Compound & Space group & Functional & Result \\
\hline
pyrite-type palladium dinitride & - & r2SCAN & unit cell volume 127.3 Å³; number of atoms in the cell 12 \\
orthorhombic cadmium gallium oxide (CdGa$_2$O$_4$) & Imma & r2SCAN+D4 & unit cell volume 315.5 Å³; number of atoms in the cell 28 \\
orthorhombic Sn$_2$ZrO$_6$ & Pca2$_1$ & r2SCAN & unit cell volume (Z = 4) 434.9 Å³ \\
triclinic iron(II) pyroborate (Fe$_2$B$_2$O$_5$) & P-1 & rev-vdW-DF2 & unit cell volume (18 atoms) 173.7 Å³ \\
rhombohedral GaInS$_2$ & R3m & r2SCAN+rVV10 & unit cell volume (hexagonal axes, 12 atoms) 286.3 Å³ \\
monoclinic InAlK$_2$Sb$_2$ & Cm & r2SCAN & unit cell volume 416.0 Å³; number of formula units Z 2 \\
monoclinic Sn$_4$S$_2$TeSe & Pm & PBEsol & unit cell volume 211.8 Å³; number of formula units Z 1 \\
rhombohedral Be$_3$Ti & R-3m & r2SCAN+rVV10 & unit cell volume (hexagonal axes) 366.5 Å³; number of formula units Z 9 \\
monoclinic potassium bisulfide (KHS) & P2$_1$/m & r2SCAN & unit cell volume (6 atoms) 138.5 Å³; volume per atom 23.09 Å³ \\
tetragonal NaLi$_2$Si & I4/mmm & PBE & unit cell volume (Z = 2) 138.5 Å³ \\
tetragonal HfWGe2Si2 & P4mm & PBEsol & unit cell volume (Z = 1) 91.57 Å³; volume per atom 15.26 Å³ \\
HfZrV2H8 & R-3m & PBE & unit cell volume (hexagonal axes) 279.5 Å³; number of atoms in the cell 36; volume per atom 7.764 Å³ \\
monoclinic Mg$_2$P$_2$Se$_6$ & P2$_1$/c & r2SCAN+rVV10 & unit cell volume (20 atoms) 455.4 Å³ \\
SrNdV2O5 & P4/mmm & PET-OMat-S (machine-learned potential) & unit cell volume (Z = 1) 119.9 Å³ \\
orthorhombic Ga$_2$NP & Pmn2$_1$ & r2SCAN & unit cell volume 123.3 Å³; number of atoms in the cell 8 \\
monoclinic Sn$_2$Zn$_2$SbP$_3$ & C2 & r2SCAN+rVV10 & unit cell volume 389.0 Å³; number of atoms in the cell 16 \\
tetragonal thallium indium telluride & I4/mcm & r2SCAN+rVV10 & unit cell volume (16 atoms) 527.5 Å³ \\
ScPt2Be3 & P6/mmm & r2SCAN & unit cell volume 79.68 Å³; number of formula units Z 1 \\
BaSbAsO6 & P-31m & r2SCAN & unit cell volume 264.8 Å³; number of atoms in the cell 18 \\
Cs3K2CuSb2 & C2/m & SevenNet-0 (machine-learned potential) & unit cell volume (Z = 2) 633.5 Å³ \\
monoclinic iridium monosilicide (IrSi) & P2$_1$/c & MACE-MPA-0 (machine-learned potential) & unit cell volume (Z = 4) 110.0 Å³ \\
GaF3 & R-3c & r2SCAN & unit cell volume (hexagonal axes) 277.9 Å³; number of atoms in the cell 24 \\
hexagonal SnAgEr & P6$_3$mc & r2SCAN+rVV10 & unit cell volume (6 atoms) 136.9 Å³ \\
monoclinic IrMn$_2$O$_4$ & P2/m & HSE06 & unit cell volume 78.57 Å³; number of formula units Z 1 \\